Compound & Symmetry & Theory & Result \\
\hline
GaAlSbAs & I212121 & LDA & unit cell volume 405.7 Å³; number of formula units Z 4 \\
CaZn$_2$O$_3$ & #157 & PBEsol & volume of the unit cell 160.6 Å³; number of atoms in the cell 12 \\
ordered GaP$_{0.4}$As$_{0.6}$ & #5 & GFN1-xTB (tight binding) & unit cell volume (20 atoms) 466.7 Å³ \\
natrotantite (Na$_2$Ta$_4$O$_{11}$) & - & PBEsol & unit cell volume (hexagonal axes, Z = 6) 1222 Å³ \\
Ba4Al2Ge2AsP & Pm & PBEsol & unit cell volume 321.7 Å³; number of formula units Z 1 \\
Ag$_2$GeS$_2$Se & #36 & PBEsol & unit cell volume (24 atoms) 545.1 Å³ \\
HfZrSiO$_6$ & #1 & PBEsol & unit cell volume 182.3 Å³; number of formula units Z 1 \\
CuSi$_2$N$_3$ & #36 & HSE06 & unit cell volume 237.4 Å³; number of atoms in the cell 24; volume per atom 9.890 Å³ \\
RbCrF$_6$ & #148 & LDA & unit-cell volume (hexagonal axes) 313.0 Å³; number of atoms in the cell 24; volume per atom 13.04 Å³ \\
PtB & R-3m & r²SCAN & cell volume V (hexagonal axes, Z = 6) 139.7 Å³ \\
W$_2$B$_3$ & #63 & r²SCAN & cell volume (20 atoms) 187.6 Å³ \\
KNaNb$_2$O$_4$ & #166 & r2SCAN+rVV10 & volume of the unit cell (hexagonal axes) 280.6 Å³; number of formula units Z 3 \\
B2 ruthenium monosilicide & - & PET-OMat-S (machine-learned potential) & unit cell volume (Z = 1) 25.31 Å³; volume per atom 12.65 Å³ \\
ordered Co$_4$Sn$_{0.5}$Ge$_{0.5}$ & #12 & PBEsol & volume of the unit cell (20 atoms) 254.7 Å³; volume per atom 12.73 Å³ \\
Hf$_4$Os$_5$Si & #123 & r²SCAN & unit cell volume (10 atoms) 162.0 Å³ \\
ullmannite (nickel antimony sulfide) & - & r²SCAN & conventional cell volume 208.9 Å³; number of atoms in the cell 12 \\